{"compound": "monoclinic rubidium thallium cobalt iodide RbTlCoI4", "space_group": "P21/m", "method": "r2SCAN+U+rVV10", "energy above hull [meV/atom]": 7, "density [g/cm³]": 5.06, "formation energy with spin-orbit coupling [eV/atom]": -0.787}
{"compound": "dolomite-type CaSn(BO3)2", "system": "Al_Sn defect", "method": "r2SCAN with HSE06 band edges", "remark": "further charges may be stable", "transition level above valence band (0/-1) [eV]": 1.79, "transition level below conduction band (0/-1) [eV]": 4.09}
{"compound": "triclinic Ba3Sb2O6", "space_group": "P-1", "system": "valence-band holes", "method": "HSE06+SOC", "remark": "The holes are so heavy that they may hop rather than move in bands, which the calculation assumes", "Seebeck coefficient at 900 K (doping 1e+18 per cm³) [μV/K]": 701, "Seebeck coefficient at 900 K (doping 1e+19 per cm³) [μV/K]": 503, "Seebeck coefficient at 900 K (doping 1e+20 per cm³) [μV/K]": 303, "Seebeck coefficient at 900 K (doping 1e+21 per cm³) [μV/K]": 89}
{"compound": "tetragonal Ba2CaCu2 intermetallic", "space_group": "P4/mbm", "method": "DFT-r2SCAN", "interband ε2 (0.5 eV)": 70, "interband ε2 (0.75 eV)": 47, "interband ε2 (1 eV)": 36, "interband ε2 (1.25 eV)": 22, "interband ε2 (1.5 eV)": 17, "interband ε2 (2 eV)": 8.3}